Calculated properties

HfNiRuGa [F-43m] by r²SCAN => lightness in the CIE L*a*b* color space 73, CIELAB a* 1, color parameter b* -3, C* (CIELAB color) 3
Zr3Rh4In [Pmma] by r²SCAN => lightness in the CIE L*a*b* color space 71, CIELAB a* 0.00, color parameter b* -4, C* (CIELAB color) 4
Pd8TiSb2 [C2/m] by r²SCAN => lightness in the CIE L*a*b* color space 82, CIELAB a* 0.00, color parameter b* 1, C* (CIELAB color) 1
NiCoAs4 [P2/m] by r²SCAN => lightness in the CIE L*a*b* color space 79, CIELAB a* -3, color parameter b* 1, C* (CIELAB color) 3
Al3Co2Mg [P4/mmm] by r²SCAN => lightness in the CIE L*a*b* color space 79, CIELAB a* 3, color parameter b* 3, C* (CIELAB color) 5
Au3Pd2Sr3 [Cmcm] by r²SCAN => lightness in the CIE L*a*b* color space 71, CIELAB a* 3, color parameter b* 2, C* (CIELAB color) 4
LaRuIrB2 [I-4m2] by r²SCAN => lightness in the CIE L*a*b* color space 70, CIELAB a* 0.00, color parameter b* 0.00, C* (CIELAB color) 0.00
ZrAg3F8 [Pm-3m] by r²SCAN => lightness in the CIE L*a*b* color space 33, CIELAB a* -1, color parameter b* -6, C* (CIELAB color) 6
La4AuAsS2 [P2/m] by r2SCAN+rVV10 => lightness in the CIE L*a*b* color space 53, CIELAB a* 5, color parameter b* -4, C* (CIELAB color) 6
Pt2RhGe4 [C2/m] by r²SCAN => lightness in the CIE L*a*b* color space 78, CIELAB a* 0.00, color parameter b* 6, C* (CIELAB color) 6
PdBi3 [Im-3] by r2SCAN+rVV10 => lightness in the CIE L*a*b* color space 83, CIELAB a* 1, color parameter b* 6, C* (CIELAB color) 6
Sn3NiCa [Cmmm] by r²SCAN => lightness in the CIE L*a*b* color space 77, CIELAB a* 0.00, color parameter b* 0.00, C* (CIELAB color) 0.00
MoAs4 [C2/c] by r²SCAN => lightness in the CIE L*a*b* color space 73, CIELAB a* -1, color parameter b* -3, C* (CIELAB color) 3
Pt2RhGa [P4/mmm] by r²SCAN => lightness in the CIE L*a*b* color space 81, CIELAB a* -2, color parameter b* -2, C* (CIELAB color) 3
Hf6C4P [Cmcm] by r²SCAN => lightness in the CIE L*a*b* color space 71, CIELAB a* 2, color parameter b* -2, C* (CIELAB color) 2
AuNbZr6 [I4/mmm] by r²SCAN => lightness in the CIE L*a*b* color space 83, CIELAB a* 0.00, color parameter b* 5, C* (CIELAB color) 5